Computed values

trigonal Ba₃Cu₂Cd₂Sb₄ in P3̄m1, No. 164 | r2SCAN+rVV10 | unit cell volume (11 atoms) 331.9 Å³
trigonal Pb₄C₃Ge in P3m1, No. 156 | optB88-vdW | cell volume V 181.7 Å³ | number of formula units Z 1
cubic Zr₆Pd₇Ga₁₆ in Fm3̄m, No. 225 | r2SCAN | unit cell volume 1911 Å³ | number of atoms in the cell 116 | volume per atom 16.47 Å³
hexagonal ordered Ge₀.₇₅Si₀.₂₅ in P6̄m2, No. 187 | PBE | unit cell volume 182.9 Å³ | number of atoms in the cell 8
SnGeSi4 in Imm2 | PET-OMat-S (machine-learned potential) | unit cell volume 278.5 Å³ | number of formula units Z 2
tetragonal Hf₂VAl in P4/mmm, No. 123 | r2SCAN | cell volume V (Z = 1) 74.28 Å³ | volume per atom 18.57 Å³
orthorhombic WBeB in Cmcm, No. 63 | r2SCAN | volume of the unit cell (Z = 4) 124.2 Å³ | volume per atom 10.35 Å³
AgPSe3F6 in C2/m | r2SCAN+rVV10 | cell volume V (44 atoms) 710.6 Å³
hexagonal TiZn₂ in P6̄2m, No. 189 | SevenNet-0 (machine-learned potential) | unit cell volume (Z = 3) 134.8 Å³
monoclinic KGdMgS₃ in P2₁/m, No. 11 | r2SCAN+rVV10 | cell volume (12 atoms) 324.0 Å³
orthorhombic HfWNb₂C₄ in Pmmm, No. 47 | r2SCAN | unit cell volume (8 atoms) 90.11 Å³ | volume per atom 11.26 Å³
Sc3HfH8 in R-3m | r2SCAN | conventional cell volume (hexagonal axes) 319.7 Å³ | number of formula units Z 3
orthorhombic NbRuP in Pnma, No. 62 | PBEsol | conventional cell volume (12 atoms) 166.4 Å³ | volume per atom 13.87 Å³
trigonal Pt₂NiAgAl₆ in P3m1, No. 156 | optPBE-vdW | unit cell volume 162.1 Å³ | number of atoms in the cell 10
rhombohedral Hf₂InN in R3m, No. 160 | r2SCAN-L | cell volume V (hexagonal axes, 12 atoms) 201.5 Å³
monoclinic Ba₄PtAu in C2/c, No. 15 | r2SCAN+rVV10 | unit cell volume 1099 Å³ | number of formula units Z 4
BaCaNb2O6 in P4/mmm | PBE | volume of the conventional unit cell 134.9 Å³ | number of atoms in the cell 10
tetragonal Ti₄LiAg in P4/mmm, No. 123 | AM05 | cell volume (Z = 1) 104.3 Å³
YBe3N3 in Pm-3n | r2SCAN | volume of the unit cell (14 atoms) 118.3 Å³
orthorhombic TaCoSi in Pnma, No. 62 | GAM | unit cell volume (Z = 4) 154.3 Å³
Ga4NAsSb2 in R3m | LDA | unit-cell volume (hexagonal axes) 528.4 Å³ | number of atoms in the cell 24
monoclinic Ba₅Nb₅O₁₄ in P2/m, No. 10 | r2SCAN | unit cell volume 344.4 Å³ | number of atoms in the cell 24
orthorhombic TiTa₂ in Cmcm, No. 63 | PBEsol | unit cell volume 206.3 Å³ | number of formula units Z 4
cubic BiHg₃SeS₃Br in P2₁3, No. 198 | r2SCAN+rVV10 | unit cell volume (36 atoms) 1051 Å³